First-principles data

Pd<sub>2</sub>Pt<sub>2</sub>Cu (Immm, #71) / r²SCAN / energy above the ground-state hull 28 meV per atom / atomization energy per atom 4.76 eV atom⁻¹ / electronic density of states at the Fermi level N(E<sub>F</sub>) 1.24 per eV per atom / γ<sub>bare</sub> 14.55 mJ/(mol K²) / ρ<sub>calc</sub> 15.31 g/cm³ / formation enthalpy with spin-orbit coupling -0.071 eV atom⁻¹